Computed values

formula & space group & case & functional & remark & result \\
\hline
Hf4Pt3Au & Pm & - & DFT-PBEsol & - & density of states within about 0.2 eV of the Fermi level 0.496 states/eV per atom; shear modulus (Hill average) 55.62 GPa; Young's modulus (Hill average) 151.6 GPa; Poisson's ratio (Hill average) 0.363; longitudinal speed of sound in a polycrystal 3.934 km/s; transverse speed of sound in a polycrystal 1.826 km/s \\
RuSe4 & C2/m & +3% biaxial strain in the (001) plane & DFT (LDA) & - & density of states within about 0.2 eV of the Fermi level 0.309 states/eV per atom \\
Bi4P3Se & #6 & - & PBEsol+D3(BJ) & - & density of states within about 0.2 eV of the Fermi level 0.360 states/eV per atom \\
WTaGe2 & #6 & - & DFT-PBEsol & - & density of states within about 0.2 eV of the Fermi level 0.522 states/eV per atom; mean Fermi velocity 5.023 10⁵ m/s; shear modulus (Hill average) 56.90 GPa; Young's modulus (Hill average) 155.0 GPa; Drude plasma energy (mean over directions) 5.166 eV; resistivity times mean free path, ρλ (mean over directions) 10.92 10⁻¹⁶ Ω m² \\
Ir2Mn & #12 & - & hybrid DFT (HSE06) & not the ground state; doubtful & density of states within about 0.2 eV of the Fermi level 0.731 states/eV per atom \\
TaVC2 & #12 & (100) slab, 19.4 Å slab & vdW-DF & - & density of states within about 0.2 eV of the Fermi level 0.430 states/eV per atom \\
HgSiSe & #156 & at 1 gigapascals & MS2 & - & density of states within about 0.2 eV of the Fermi level 0.281 states/eV per atom; mean Fermi velocity 7.407 10⁵ m/s \\
InPt4 & #87 & - & r²SCAN+SOC & - & density of states within about 0.2 eV of the Fermi level 0.779 states/eV per atom \\
Ti3NbCN3 & #156 & - & DFT-PBEsol & doubtful: two programs disagree under PBEsol & density of states within about 0.2 eV of the Fermi level 0.759 states/eV per atom \\
AuSrGe3 & #107 & lattice fixed to that of SrAuSn3 & rSCAN & - & density of states within about 0.2 eV of the Fermi level 0.408 states/eV per atom \\
Zn2Cd3Se3Te2 & #160 & at 4 gigapascals & DFT-PBEsol & - & density of states within about 0.2 eV of the Fermi level 0.274 states/eV per atom \\
SnPt5 & #12 & - & AM05 & - & density of states within about 0.2 eV of the Fermi level 0.738 states/eV per atom \\